Calculated properties

At the r²SCAN level, tetragonal Ba3BN3 (P4/mmm, tetragonal) (remark: elastically unstable) shows an elastic constant (C11) of 97.9 GPa, an elastic constant (C12) of 34.4 GPa, an elastic constant (C13) of 40.5 GPa, an elastic constant (C33) of 134 GPa, an elastic constant (C44) of -3.7 GPa and an elastic constant (C66) of 36.4 GPa.
At the r²SCAN level, Dy3NiAlS7 (P63) shows an elastic constant (C11) of 119 GPa, an elastic constant (C12) of 37.2 GPa, an elastic constant (C13) of 49.5 GPa, an elastic constant (C33) of 118 GPa and an elastic constant (C44) of 41.2 GPa.
At the r²SCAN level, monoclinic Ca2RuSbO6 (P21/c, monoclinic) shows an elastic constant (C44) of 85.3 GPa, an elastic constant (C55) of 63.3 GPa, an elastic constant (C66) of 81.6 GPa, an elastic constant (C15) of 3.2 GPa, an elastic constant (C25) of -5.4 GPa and an elastic constant (C35) of 19.9 GPa.
According to r²SCAN, PtGeTe (Pca21) has an elastic constant (C11) of 249 GPa, an elastic constant (C12) of 59.0 GPa, an elastic constant (C13) of 57.2 GPa, an elastic constant (C22) of 227 GPa, an elastic constant (C23) of 52.8 GPa and an elastic constant (C33) of 255 GPa.
According to r²SCAN, orthorhombic Co6Ni5Rh (Cmmm, orthorhombic) has an elastic constant (C44) of 151 GPa, an elastic constant (C55) of 126 GPa and an elastic constant (C66) of 186 GPa.
At the r²SCAN level, hexagonal CaZnGe (P63/mmc, hexagonal) shows an elastic constant (C11) of 159 GPa, an elastic constant (C12) of 31.8 GPa, an elastic constant (C13) of 24.7 GPa, an elastic constant (C33) of 69.5 GPa and an elastic constant (C44) of 38.4 GPa.
According to r²SCAN, HfTiRh2 (P4/mmm) has an elastic constant (C11) of 245 GPa, an elastic constant (C12) of 151 GPa, an elastic constant (C13) of 178 GPa, an elastic constant (C33) of 249 GPa, an elastic constant (C44) of 51.6 GPa and an elastic constant (C66) of 40.7 GPa.
At the r²SCAN level, tetragonal Y2ScAlO (P4/mmm, tetragonal) shows an elastic constant (C11) of 175 GPa, an elastic constant (C12) of 31.4 GPa, an elastic constant (C13) of 64.0 GPa, an elastic constant (C33) of 178 GPa, an elastic constant (C44) of 66.7 GPa and an elastic constant (C66) of 45.9 GPa.
At the r²SCAN level, rhombohedral CdAl4As4S (R3m, rhombohedral) shows an elastic constant (C11) of 131 GPa, an elastic constant (C12) of 45.7 GPa, an elastic constant (C13) of 39.0 GPa, an elastic constant (C33) of 145 GPa, an elastic constant (C44) of 32.0 GPa and an elastic constant (C14) of -11.3 GPa.
According to r2SCAN+U, triclinic BiCoF6 (P-1, triclinic) has an elastic constant (C11) of 33.3 GPa, an elastic constant (C12) of -3.5 GPa, an elastic constant (C13) of 16.9 GPa, an elastic constant (C22) of 38.0 GPa, an elastic constant (C23) of 19.9 GPa and an elastic constant (C33) of 63.3 GPa.
According to r2SCAN+rVV10, C14H22Cd2N6O12 (P-1) has an elastic constant (C11) of 41.5 GPa, an elastic constant (C12) of 12.0 GPa, an elastic constant (C13) of 17.3 GPa, an elastic constant (C22) of 43.9 GPa, an elastic constant (C23) of 12.7 GPa and an elastic constant (C33) of 34.9 GPa.
At the r²SCAN level, orthorhombic CaGe (Cmcm, orthorhombic) shows an elastic constant (C44) of 35.8 GPa, an elastic constant (C55) of 49.0 GPa and an elastic constant (C66) of 30.5 GPa.
According to r2SCAN+rVV10, SiTe2 (Ibam) has an elastic constant (C44) of 4.6 GPa, an elastic constant (C55) of -0.3 GPa and an elastic constant (C66) of 13.5 GPa.
At the r2SCAN+U+rVV10 level, triclinic MgV6O5F19 (P1, triclinic) shows an elastic constant (C45) of 0.0 GPa, an elastic constant (C46) of -0.7 GPa and an elastic constant (C56) of 1.8 GPa.
According to r²SCAN, orthorhombic CuMnHfS4 (Imma, orthorhombic) has an elastic constant (C11) of 158 GPa, an elastic constant (C12) of 48.5 GPa, an elastic constant (C13) of 60.9 GPa, an elastic constant (C22) of 133 GPa, an elastic constant (C23) of 66.7 GPa and an elastic constant (C33) of 98.3 GPa.
According to r²SCAN, Ag5In2Sn (I4/mmm) (remark: elastically unstable) has an elastic constant (C11) of 68.5 GPa, an elastic constant (C12) of 79.2 GPa, an elastic constant (C13) of 72.9 GPa, an elastic constant (C33) of 109 GPa, an elastic constant (C44) of 33.1 GPa and an elastic constant (C66) of 9.3 GPa.
At the r²SCAN level, Cu2ZnB2O6 (P21/c) shows an elastic constant (C46) of 32.0 GPa.
At the r²SCAN level, monoclinic ZrTeO5 (C2/c, monoclinic) shows an elastic constant (C44) of 96.4 GPa, an elastic constant (C55) of 177 GPa, an elastic constant (C66) of 63.0 GPa, an elastic constant (C15) of 160 GPa, an elastic constant (C25) of -52.4 GPa and an elastic constant (C35) of -29.5 GPa.
According to r²SCAN, monoclinic Sr2GaIrO6 (P21/c, monoclinic) has an elastic constant (C11) of 280 GPa, an elastic constant (C12) of 118 GPa, an elastic constant (C13) of 145 GPa, an elastic constant (C22) of 285 GPa, an elastic constant (C23) of 113 GPa and an elastic constant (C33) of 276 GPa.
At the r²SCAN level, hexagonal HoIrIn (P-62m, hexagonal) shows an elastic constant (C11) of 174 GPa, an elastic constant (C12) of 107 GPa, an elastic constant (C13) of 102 GPa, an elastic constant (C33) of 146 GPa and an elastic constant (C44) of 49.7 GPa.
According to r²SCAN, tetragonal Sm2Cu2In (P4/mbm, tetragonal) has an elastic constant (C11) of 101 GPa, an elastic constant (C12) of 57.3 GPa, an elastic constant (C13) of 62.1 GPa, an elastic constant (C33) of 93.0 GPa, an elastic constant (C44) of 36.7 GPa and an elastic constant (C66) of 32.3 GPa.
According to r²SCAN, trigonal Ca2PtIn6 (P-3m1, trigonal) has an elastic constant (C11) of 77.9 GPa, an elastic constant (C12) of 40.7 GPa, an elastic constant (C13) of 51.6 GPa, an elastic constant (C33) of 70.3 GPa, an elastic constant (C44) of 16.0 GPa and an elastic constant (C14) of -3.2 GPa.
According to r²SCAN, CuSb2 (Pnnm) has an elastic constant (C11) of 95.2 GPa, an elastic constant (C12) of 68.7 GPa, an elastic constant (C13) of 61.7 GPa, an elastic constant (C22) of 134 GPa, an elastic constant (C23) of 36.2 GPa and an elastic constant (C33) of 111 GPa.
At the r²SCAN level, hexagonal ScInO3 (P63/mmc, hexagonal) shows an elastic constant (C11) of 275 GPa, an elastic constant (C12) of 177 GPa, an elastic constant (C13) of 96.8 GPa, an elastic constant (C33) of 262 GPa and an elastic constant (C44) of 69.9 GPa.
According to r²SCAN, tetragonal BaPd4Si4 (I4/m, tetragonal) has an elastic constant (C11) of 169 GPa, an elastic constant (C12) of 99.0 GPa, an elastic constant (C13) of 60.8 GPa, an elastic constant (C33) of 264 GPa, an elastic constant (C44) of 26.0 GPa and an elastic constant (C66) of 55.2 GPa.
According to r²SCAN, monoclinic YMg3Ag (P21/m, monoclinic) has an elastic constant (C46) of 9.3 GPa.
According to r2SCAN+rVV10, Ca2CeThAs4 (P2/m) has an elastic constant (C11) of 109 GPa, an elastic constant (C12) of 34.1 GPa, an elastic constant (C13) of 45.7 GPa, an elastic constant (C22) of 127 GPa, an elastic constant (C23) of 46.3 GPa and an elastic constant (C33) of 112 GPa.
At the r²SCAN level, monoclinic FeNi4Cu2 (C2/m, monoclinic) shows an elastic constant (C11) of 298 GPa, an elastic constant (C12) of 177 GPa, an elastic constant (C13) of 114 GPa, an elastic constant (C22) of 251 GPa, an elastic constant (C23) of 165 GPa and an elastic constant (C33) of 298 GPa.
According to r²SCAN, TaReSi (P-62m) has an elastic constant (C11) of 453 GPa, an elastic constant (C12) of 187 GPa, an elastic constant (C13) of 223 GPa, an elastic constant (C33) of 332 GPa and an elastic constant (C44) of 167 GPa.
According to r²SCAN, double perovskite Ca2GaTaO6 has an elastic constant (C11) of 303 GPa, an elastic constant (C12) of 124 GPa, an elastic constant (C13) of 122 GPa, an elastic constant (C22) of 311 GPa, an elastic constant (C23) of 126 GPa and an elastic constant (C33) of 305 GPa.
At the r²SCAN level, orthorhombic Zr2Ni2Zn (Immm, orthorhombic) shows an elastic constant (C44) of 40.6 GPa, an elastic constant (C55) of 45.6 GPa and an elastic constant (C66) of 79.6 GPa.
According to r²SCAN, tetragonal Sc3Co2Pt (P4/mmm, tetragonal) has an elastic constant (C11) of 199 GPa, an elastic constant (C12) of 76.2 GPa, an elastic constant (C13) of 73.3 GPa, an elastic constant (C33) of 205 GPa, an elastic constant (C44) of 64.2 GPa and an elastic constant (C66) of 70.3 GPa.